Calculated properties

## Al1 As4 Cu1 Si2 in I-4
Meep, on r2SCAN with the gap of HSE06 results
wire-grid extinction ratio at 365 nm: 36.1 dB
wire-grid transmittance at 365 nm: 62 %

## zirconium carbosulfide MAX phase, gap: HSE06, wavelength: 365, period: 100, width: 30, height: 150
Meep, on PBEsol results
wire-grid extinction ratio at 365 nm: 22.2 dB
wire-grid transmittance at 365 nm: 66 %

## AgSi2As3 in Cc
Meep, on r2SCAN with the gap of HSE06 results
wire-grid extinction ratio at 365 nm: 36.5 dB
wire-grid transmittance at 365 nm: 61 %

## Sc3Sb2Te in Immm
Meep, on r2SCAN+rVV10 results
wire-grid extinction ratio at 365 nm: 27.9 dB
wire-grid transmittance at 365 nm: 65 %

## Al3 Hf3 Ti2 in R-3m
Meep, on r2SCAN results
wire-grid extinction ratio at 365 nm: 29.9 dB
wire-grid transmittance at 365 nm: 66 %

## Tm2BiO2 in I4/mmm
Meep, on r2SCAN results
wire-grid extinction ratio at 365 nm: 9.9 dB
wire-grid transmittance at 365 nm: 80 %

## galena (lead sulfide) in Fm-3m, gap: G0W0, wavelength: 365, period: 100, width: 30, height: 150
Meep, on r2SCAN with the gap of G0W0 from r2SCAN results
wire-grid extinction ratio at 365 nm: 52.4 dB
wire-grid transmittance at 365 nm: 51 %